DFT results

AlAgSe$_{2}$ (space group #115) by r²SCAN and r²SCAN+rVV10 (remark: signs depend on the cell's orientation) → r$_{51}$ 1.03 pm/V, r$_{13}$ 0.37 pm/V
LaCaSrSbO$_{6}$ (space group #7) by DFT (r2SCAN) (remark: signs depend on the cell's orientation) → r$_{23}$ -2.42 pm/V, r$_{42}$ -2.13 pm/V, r$_{13}$ 2.06 pm/V, r$_{51}$ 1.93 pm/V, r$_{11}$ 1.70 pm/V, r$_{31}$ -1.25 pm/V
Y$_{4}$O$_{13}$NH$_{9}$ (space group #4) by DFT (r2SCAN) (remark: signs depend on the cell's orientation) → r$_{22}$ -0.22 pm/V, r$_{32}$ -0.21 pm/V
SbP$_{3}$O$_{9}$ (space group #9) by DFT (r2SCAN) (remark: signs depend on the cell's orientation) → r$_{33}$ -4.27 pm/V, r$_{11}$ 4.02 pm/V, r$_{31}$ 2.89 pm/V, r$_{21}$ 2.60 pm/V, r$_{53}$ 1.39 pm/V, r$_{62}$ 1.27 pm/V
KLaGeSe4 (space group P21) by r²SCAN and r²SCAN+rVV10 (remark: signs depend on the cell's orientation) → r$_{41}$ 0.11 pm/V, r$_{63}$ -0.10 pm/V
SrP (space group P-62m) by r²SCAN and r²SCAN+rVV10 (remark: signs depend on the cell's orientation) → r$_{11}$ 0.38 pm/V
PdZnBi$_{2}$O$_{6}$ (space group #146) by DFT (r2SCAN) (remark: signs depend on the cell's orientation) → r$_{13}$ 5.82 pm/V, r$_{33}$ 5.33 pm/V, r$_{51}$ 4.70 pm/V, r$_{11}$ -3.85 pm/V, r$_{41}$ -2.58 pm/V, r$_{22}$ -0.70 pm/V
chalcopyrite SnCdP$_{2}$ by r²SCAN and r²SCAN+rVV10 (remark: signs depend on the cell's orientation) → r$_{63}$ -4.10 pm/V, r$_{41}$ -3.97 pm/V